Simulation summary

[r²SCAN+U+rVV10] CuAu2F8 in P-1: electric field gradient Vzz at Cu = 23.5 ×10²¹ V/m², (Vxx − Vyy)/Vzz at the Cu site = 0.68, magnitude of the Cu quadrupole coupling constant = 125 MHz, maximum copper nuclear quadrupole resonance (NQR) frequency = 67.3 MHz
[DFT-r2SCAN] Ca4In2O in I41/amd: electric field gradient Vzz at In = -17.1 ×10²¹ V/m², (Vxx − Vyy)/Vzz at the In site = 0.04, magnitude of the In quadrupole coupling constant = 320 MHz, maximum indium nuclear quadrupole resonance (NQR) frequency = 53.3 MHz, electric field gradient Vzz at O = -1.25 ×10²¹ V/m², (Vxx − Vyy)/Vzz at the O site = 0.00
[r²SCAN+U+rVV10] Tl2NiCl2F2 in C2/m: electric field gradient Vzz at Cl = -5.38 ×10²¹ V/m², (Vxx − Vyy)/Vzz at the Cl site = 0.54, magnitude of the Cl quadrupole coupling constant = 10.6 MHz, maximum chlorine nuclear quadrupole resonance (NQR) frequency = 5.57 MHz, electric field gradient Vzz at F = 5.79 ×10²¹ V/m², (Vxx − Vyy)/Vzz at the F site = 0.21
[DFT-r2SCAN] SrAgGaAl2 in Imm2: electric field gradient Vzz at Ga = 2.62 ×10²¹ V/m², (Vxx − Vyy)/Vzz at the Ga site = 0.43, magnitude of the Ga quadrupole coupling constant = 10.8 MHz, maximum gallium nuclear quadrupole resonance (NQR) frequency = 5.57 MHz
[DFT-r2SCAN] Ti10Sn3Bi3 in P-62m: electric field gradient Vzz at Sn = 15.1 ×10²¹ V/m², (Vxx − Vyy)/Vzz at the Sn site = 0.71, electric field gradient Vzz at Bi = -30.2 ×10²¹ V/m², (Vxx − Vyy)/Vzz at the Bi site = 0.46, magnitude of the Bi quadrupole coupling constant = 308 MHz, maximum bismuth nuclear quadrupole resonance (NQR) frequency = 50.4 MHz
[DFT-r2SCAN] Ta2Ru5Si in Pbam: electric field gradient Vzz at Ta = -7.20 ×10²¹ V/m², (Vxx − Vyy)/Vzz at the Ta site = 0.52, magnitude of the Ta quadrupole coupling constant = 552 MHz, maximum tantalum nuclear quadrupole resonance (NQR) frequency = 115 MHz, electric field gradient Vzz at Si = 2.46 ×10²¹ V/m², (Vxx − Vyy)/Vzz at the Si site = 0.16
[r²SCAN+rVV10] BaRuSnP in P4/nmm: electric field gradient Vzz at Ba = -13.0 ×10²¹ V/m², (Vxx − Vyy)/Vzz at the Ba site = 0.00, magnitude of the Ba quadrupole coupling constant = 74.3 MHz, maximum barium nuclear quadrupole resonance (NQR) frequency = 37.1 MHz, electric field gradient Vzz at Ru = 3.97 ×10²¹ V/m², (Vxx − Vyy)/Vzz at the Ru site = 0.00
[DFT-r2SCAN] Hf6MnIr5 in Immm: electric field gradient Vzz at Mn = 0.98 ×10²¹ V/m², (Vxx − Vyy)/Vzz at the Mn site = 0.94, magnitude of the Mn quadrupole coupling constant = 7.79 MHz, maximum manganese nuclear quadrupole resonance (NQR) frequency = 2.08 MHz